Computed values

With HSEsol+SOC, we obtain for monoclinic InAuTe₄ in C2/m, #12 a volume of the conventional unit cell (12 atoms) of 336.6 Å³ and a volume per atom of 28.05 Å³. Calculations on Zn2PBr in P3m1 with r²SCAN+D4+SOC yield a unit cell volume of 94.02 Å³, a number of atoms in the cell of 4 and a volume per atom of 23.50 Å³. Calculations on Ta in Im-3m with LAK yield a volume of the unit cell of 38.02 Å³ and a number of atoms in the cell of 2. With r²SCAN, we obtain for tetragonal Ba₂CuO₅C in P4̄2₁m, #113 a volume of the unit cell of 255.6 Å³, a number of formula units Z of 2 and a volume per atom of 14.20 Å³. With r²SCAN+D3(BJ)-ATM, we obtain for orthorhombic sodium fluoborate a volume of the conventional unit cell of 274.5 Å³ and a number of formula units Z of 4. With r²SCAN+rVV10, we obtain for orthorhombic RuPr₃Cl₃ in Pnma, #62 a volume of the unit cell of 710.4 Å³ and a number of formula units Z of 4. With r²SCAN, we obtain for monoclinic Ag₂Na₄I₅Cl in C2/m, #12 a unit cell volume of 730.8 Å³, a number of atoms in the cell of 24 and a volume per atom of 30.45 Å³. Calculations on monoclinic In₈Se₃S in Cm, #8 with HSE yield a unit cell volume of 637.0 Å³ and a number of formula units Z of 2.